{"compound": "EuNbO4", "space_group": "C2/c", "method": "r²SCAN", "energy above hull (E_hull) [meV per atom]": 0.0, "crystal binding energy relative to isolated atoms [eV per atom]": 6.49, "density [g/cm3]": 6.69}